## crystalline HfTaN2 on amorphous ZrO2 with 7 O/nm² between them
r2SCAN meta-GGA results
remark: a learned potential made the glass; this method failed its lab check
effective work function: 4.040 eV

## Al3Os on an a-HfO2 substrate
r2SCAN meta-GGA results
remark: a learned potential made the glass; this method failed a lab check: effective work function on HfO₂
effective work function: 3.54 eV

## Cr3Cu on amorphous Al2O3
r2SCAN meta-GGA results
remark: a learned potential made the glass; this method failed a lab check: effective work function on HfO₂
effective work function: 4.064 eV

## crystalline Hf3WN4 on amorphous HfO2 with 2 O/nm² between them
r2SCAN meta-GGA results
remark: a learned potential made the glass; this method failed its lab check
effective work function: 3.781 eV